Calculated properties

DFT-r2SCAN gives MoOBr2 in Immm, orthorhombic a dominant hopping parameter t for the frontier d bands of 0.659 eV, an energy spread of the frontier d-orbital levels of 4.12 eV, a W (frontier d-orbital bandwidth) of 6.39 eV and a number of dimensions spanned by the strong hopping paths of 2.